DFT results

Task: estimate the DFT (r2SCAN) result for Zr4Au3In [P4/mmm].
Answer: sizes of spin moments (with spin-orbit coupling, Zr) 0.38 μB

Q: What does DFT (r2SCAN) give for Y2UPu3N6 [No. 12]?
A: The sizes of spin moments (with spin-orbit coupling, U) is 0.68 μB and the sizes of spin moments (with spin-orbit coupling, Pu) is 4.25 μB.

Q: What does DFT (r2SCAN) give for La12Co6Au [No. 204]?
A: The sizes of spin moments (with spin-orbit coupling, Co) is 0.90 μB and the net spin moment (with spin-orbit coupling) is 1.00 μB per formula unit.

Q: What does r2SCAN+rVV10 give for MnAuTe4 [No. 12]?
A: The sizes of spin moments (with spin-orbit coupling, Mn) is 3.90 μB and the net spin moment (with spin-orbit coupling) is 3.64 μB per formula unit.